Calculated properties

| Crystal | Theory | Result |
|---|---|---|
| cubic InP (110)/cubic Cu2O (110) interface | r²SCAN+rVV10 | shortest distance across 2.20 Å |
| cubic Au (110)/rhombohedral CdCN2 (01-12) interface | r²SCAN+rVV10 | shortest distance across 2.38 Å; interface dipole 0.768 eV |
| tetragonal TaP (001)/cubic FeS2 (100) interface | r²SCAN+rVV10 | shortest distance across 2.34 Å |
| cubic AcH2 (110)/cubic NaBr (110) interface | r²SCAN+rVV10 | shortest distance across 2.60 Å; interface dipole -0.645 eV |
| tetragonal ZrSiSe (001)/cubic Y2Ti2O7 (100) interface | r²SCAN+rVV10 | shortest distance across 2.17 Å; interface dipole 0.50 eV |
| Fm-3m Cu(100) on I41/a CaZnF4(001) | r²SCAN+rVV10 | shortest distance across 2.18 Å; interface dipole 0.450 eV |
| monoclinic MoTe2 (001)/hexagonal WS2 (0001) interface | r²SCAN+rVV10 | shortest distance across 3.58 Å; interface dipole -0.05 eV |
| hexagonal AlB2 (10-12)/tetragonal AlInP2 (100) [zincblende (110)] interface | r²SCAN+rVV10 | shortest distance across 2.00 Å; interface dipole 0.361 eV |
| rhombohedral InF3 (0001)/SiO2 (101) [P41212] interface | r²SCAN+rVV10 | shortest distance across 1.58 Å; interface dipole -2.87 eV |
| cubic Al (100)/tetragonal NaMgAs (001) interface | r²SCAN+rVV10 | shortest distance across 2.64 Å; interface dipole 2.15 eV |
| Fm-3m NbN(100) on R-3m Bi2GeTe4(0001) | r²SCAN+rVV10 | shortest distance across 3.07 Å |
| cubic RuAl (110)/TiO2 (110) [P42/mnm] interface | r²SCAN+rVV10 | shortest distance across 1.82 Å; interface dipole -0.43 eV |
| rhombohedral Y2C (0001)/tetragonal HfO2 (101) interface | r²SCAN+rVV10 | shortest distance across 2.37 Å; interface dipole 1.64 eV |
| orthorhombic TiGe2 (010)/rhombohedral KLaS2 (0001) interface | r²SCAN+rVV10 | shortest distance across 3.40 Å; interface dipole 2.01 eV |
| orthorhombic MoGe2 (001)/orthorhombic BaCO3 (001) interface | r²SCAN+rVV10 | shortest distance across 2.17 Å; interface dipole 3.44 eV |
| hexagonal ThNi2 (10-11)/rhombohedral LiTaO3 (11-20) interface | r²SCAN+rVV10 | shortest distance across 1.99 Å; interface dipole -0.83 eV |
| cubic Ni (111)/hexagonal MoSe2 (0001) interface | r²SCAN+rVV10 | shortest distance across 2.27 Å; interface dipole 0.262 eV |
| rhombohedral Ti5Al2C3 (0001)/orthorhombic FeSe2 (010) interface | r²SCAN+rVV10 | shortest distance across 2.38 Å; interface dipole -0.16 eV |
| Fm-3m HoTe(100) on Pm-3m Na3OCl(100) | r²SCAN+rVV10 | shortest distance across 2.13 Å; interface dipole 1.74 eV |
| cubic Al (100)/orthorhombic Ca2GeO4 (100) interface | r²SCAN+rVV10 | shortest distance across 1.83 Å; interface dipole 3.23 eV |
| tetragonal Co2B (101)/cubic Ge (100) interface | r²SCAN+rVV10 | shortest distance across 2.20 Å; interface dipole -0.06 eV |
| cubic Au (100)/trigonal SrZn2P2 (0001) interface | r²SCAN+rVV10 | shortest distance across 2.53 Å; interface dipole 0.844 eV |
| hexagonal Ti3Al (10-10)/monoclinic Al2O3 (100) interface | r²SCAN+rVV10 | shortest distance across 2.07 Å; interface dipole 0.27 eV |
| cubic Fe (111)/cubic Li2Te (111) interface | r²SCAN+rVV10 | shortest distance across 2.60 Å; interface dipole 1.29 eV |